Computed values

Crystal, Symmetry, Case, Theory, Remark, Result
Hf2SnSSe5, "Cm, monoclinic", "isolated sheet, 1 layer", SevenNet-0+D3(BJ) (machine-learned potential), -, energy of cleavage 0.38 J/m^2
Ba2LaZn2TaO8, P4/mmm, holes, r²SCAN+SOC, "The undoped crystal's own electrons and holes change the coefficient by 10 μV/K or more up to 10¹⁸ per cm³ at 300 K, up to 10¹⁹ at 600 K and up to 10²⁰ at 900 K, and the second set's often at heavier doping and lower temperature too. Those values, of which some even have their sign reversed, hang on the gap, and on giving electrons and holes the same relaxation time. r2SCAN usually makes a gap too narrow. HSE06 gives these bands a gap of 1.27 eV", Seebeck coefficient α for a doping density of 1e+18/cm³ at 300 K 397 μV/K; Seebeck coefficient α for a doping density of 1e+19/cm³ at 300 K 332 μV/K; Seebeck coefficient α for a doping density of 1e+20/cm³ at 300 K 151 μV/K; Seebeck coefficient α for a doping density of 1e+21/cm³ at 300 K 30 μV/K
Sr2LaTaN4, "Pmn21, orthorhombic", -, r²SCAN, signs depend on the cell's orientation, piezoelectric matrix element e15 (stress-charge form) 0.31 C/m2; piezoelectric matrix element e24 (stress-charge form) 0.17 C/m2; piezoelectric matrix element e31 (stress-charge form) 0.40 C/m2; piezoelectric matrix element e32 (stress-charge form) 0.60 C/m2; piezoelectric matrix element e33 (stress-charge form) -1.60 C/m2
ordered Ca3SbAs0.5P0.5, "P21/c, monoclinic", "missing P atom (V_{P}), in the growth that favours it most", r²SCAN+rVV10 with HSE06 band edges, further charges may be stable, midgap formation energy 1.59 eV